DFT results

revPBE+D3 predicts that half-Heusler HoNiSb has a volume of the unit cell of 241.2 Å³ and a number of formula units Z of 4.

LDA predicts that Al2SiGeO6 (P31m, no. 157) has a volume of the unit cell of 111.0 Å³ and a number of formula units Z of 1.